First-principles data

According to MACE-MPA-0+D3(BJ) (machine-learned potential), Mg2CdZn3Te6 [P3m1, no. 156] has a volume of the unit cell of 375.2 Å³, a number of atoms in the cell of 12 and a volume per atom of 31.26 Å³.

At the GGA-PBE level, MgPbN2 [R-3m, no. 166] shows a volume of the unit cell (hexagonal axes) of 152.6 Å³, a number of atoms in the cell of 12 and a volume per atom of 12.71 Å³.

According to r2SCAN+rVV10, RePdP2 [Pmc21] has a unit cell volume of 115.4 Å³ and a number of atoms in the cell of 8.

At the PET-OMat-S (machine-learned potential) level, SrCuZnGe2 [I-4m2, no. 119] shows a unit cell volume (10 atoms) of 197.0 Å³.

At the r²SCAN level, YPdAs [P63/mmc, no. 194] shows a cell volume V (Z = 4) of 240.4 Å³.

According to GGA-PBEsol, Cu2SiSe3 [Cm, no. 8] has a volume of the conventional unit cell (12 atoms) of 245.6 Å³.

According to r²SCAN, Mg2BeB3CN [P3m1, no. 156] has a unit cell volume (Z = 1) of 66.00 Å³.

At the GGA-PBEsol level, BaSrFeBiO6 [F-43m, no. 216] (remark: not the ground state) shows a volume of the unit cell (Z = 4) of 547.1 Å³ and a volume per atom of 13.68 Å³.

According to vdW-DF-C09, Zn2AsBr [I-42d, no. 122] has a cell volume of 403.3 Å³ and a number of atoms in the cell of 16.

At the r2SCAN+D4 level, Li4BiSe2I3 [R-3m, no. 166] shows a volume of the unit cell (hexagonal axes, 60 atoms) of 1526 Å³.

At the HISS level, TaVIr6Al4 [I4/mmm, no. 139] shows a cell volume V of 327.4 Å³ and a number of formula units Z of 2.

At the GGA-PBE level, wurtzite indium antimonide [P63mc, no. 186] shows a cell volume of 144.3 Å³ and a number of atoms in the cell of 4.

According to PET-OMat-S (machine-learned potential), NiAs-type AuSn has a unit cell volume of 95.45 Å³, a number of formula units Z of 2 and a volume per atom of 23.86 Å³.

At the r²SCAN level, CaVHO2 [C2/c] shows a unit cell volume (Z = 4) of 210.2 Å³.

At the r2SCAN+rVV10 level, Ba2Bi [I4/mmm, no. 139] shows a volume of the conventional unit cell (Z = 4) of 532.0 Å³.

According to GGA-PBEsol, Mg3WN4 [C2/m] has a conventional cell volume (32 atoms) of 384.1 Å³ and a volume per atom of 12.00 Å³.